Computed values

We ran r2SCAN on RbTlWO4 (C2/m, no. 12) (remark: without LO-TO splitting) and found that its maximum zone-center phonon frequency (no LO-TO splitting) is 937 cm-1. We ran PBEsol on InScN2 (P3m1) (remark: without LO-TO splitting) and found that its maximum zone-center phonon frequency (no LO-TO splitting) is 561 cm-1.